Calculated properties

Crystal, Symmetry, Functional, Volume [Å³ per atom]
AlReSc, Imma, DFT (PBEsol), 16.8
ordered Ta0.5Nb0.5C, P-3m1, PET-OMAD-S (machine-learned potential), 11.4
Ru3NpB2, P6/mmm, r2SCAN meta-GGA, 13.0
RuCsSiO5, P4/nmm, r2SCAN meta-GGA, 19.2